Simulation summary

At the LDA+U level, orthorhombic MgMnO3 (magnesium manganese oxide) (Cmcm, no. 63) (remark: not the ground state) shows a net magnetic moment of 3.0 μB/formula unit.
According to WC, CoAu2InBi (P3m1) (remark: another spin order may be lower) has a magnetic moment of 1.73 μB per formula unit.